First-principles data

Hf5ZnSb3 [P63/mcm]; PBEsol+SOC; ħω_p,a 2.0 eV; ħω_p,c 2.5 eV
Zr5Hf [P6/mmm]; r²SCAN; λe-ph 0.46; percentage of the electron-phonon coupling constant λ from the three lowest branches 20 %; superconducting transition temperature 0.71 K; Tc^aniso 0.69 K; McMillan superconducting critical temperature 0.80 K; Allen-Dynes superconducting critical temperature 0.81 K
Bi2MgCaSr [Cmc2_1]; r2SCAN+rVV10; rms displacement of Sr along the a axis at 298 K 0.115 Å; u_rms(Sr) along b at 298 K 0.105 Å; 298 K rms displacement ⟨u_c²⟩^(1/2) of strontium atoms 0.159 Å; rms displacement of Ca along the a axis at 298 K 0.108 Å; u_rms(Ca) along b at 298 K 0.128 Å; 298 K rms displacement ⟨u_c²⟩^(1/2) of calcium atoms 0.102 Å
Ru2Mo, (0001) surface slab, thickness of about 13 Å, with substitution of the outermost Ru by Fe; HSE06; D(E) averaged from about 0.2 eV below to about 0.2 eV above EF 0.591 states/eV per atom; spin polarization near the Fermi level -14.24 %; largest single-site spin moment (m_max) 3.300 μ_B
YNiSb [F-43m], (100) surface, ending in Ni over YSb, from the bulk band edges; HSE06; surface electron affinity χ 3.38 eV
CuBSe2 [Pna2_1], at T = 300 K; r²SCAN; a-axis lattice thermal conductivity 6.7 W m⁻¹ K⁻¹; κL along b 6.3 W m⁻¹ K⁻¹; lattice thermal conductivity κl in the c direction 7.8 W m⁻¹ K⁻¹
NiGe(001)/Ge(001) interface with S substituted for Ge, 1.03 x 10^14 cm^-2; HSE06 (remark: the contact is strongly strained; the reference site may not be converged; an idealized interface; the same calculation in r2SCAN failed its lab check); segregation energy relative to bulk germanium -2.18 eV; ΔE_seg (NiGe bulk → interface) -1.05 eV; partitioning energy (bulk NiGe minus bulk Ge) -1.13 eV
NiSc3Y3Te2 [P-62m], (0001) surface plane, outermost layer Sc3Te2, subsurface Y3Ni; r²SCAN; WF 3.36 eV
Zn3Cu6Sr2 [R-3c]; r²SCAN; formation energy per atom -0.09 eV atom⁻¹
Zr3UN4 [P2/c]; r²SCAN; electronic density of states N(EF) with SO coupling 0.54 per eV per atom
TiZrBa2O6 [Fm-3m]; r²SCAN; electronic dielectric constant 5.13; ionic permittivity 125; optical refractive index 2.26; birefringence magnitude 0.000; optical reflectivity at photon energies below Eg 0.150; electronic dipole polarizability 19.0 Å³ per formula unit
FeSb [Pmma]; r2SCAN+rVV10; magnetic polarization J 0.79 T; degree of spin polarisation at the Fermi energy -14 %